{"compound": "BaHfB2O6", "space_group": "R-3c", "method": "r²SCAN shifted to the HSE06 gap", "direct absorption onset at α = 1 μm⁻¹ [eV]": 7.15, "calculated energy difference ΔE (absorption onset minus band gap) [eV]": 0.55, "direct absorption onset at α = 10 μm⁻¹ [eV]": 7.35, "α_direct at λ = 589 nm [per μm]": 0.00, "ideal solar cell efficiency for a 0.5 μm thick absorber with direct absorption only [%]": 0.0}